DFT results

## Ca2V3O8 in C2/m, temperature: 300, grain: 50, mass of: Ca, mass: 200.0
Boltzmann equation in r2SCAN+U+rVV10, with Ca's mass set to 200 results
remark: without scattering by spins
κ_lat,b(300 K) from r²SCAN+U BTE calculations with the mass of one atomic species changed: 4.57 W/(m·K)
c-axis lattice thermal conductivity at 300 K from the Boltzmann transport equation in r2SCAN+U with the atomic mass of one element modified: 5.32 W/(m·K)
orientation-averaged lattice thermal conductivity κ_lat with boundary scattering in 50 nm grains and a modified mass for one element (r²SCAN+U, BTE, T = 300 K): 2.78 W/(m·K)